DFT results

According to G0W0 from r²SCAN, orthorhombic cesium copper vanadium selenide (Cs₂CuVSe₄) (Fddd) (start: r²SCAN) has a lowest direct Eg^QP (G0W0 from r2SCAN) of 2.39 eV and an energy difference between the lowest direct and fundamental quasiparticle gaps (G₀W₀, r²SCAN starting point) of 0.30 eV.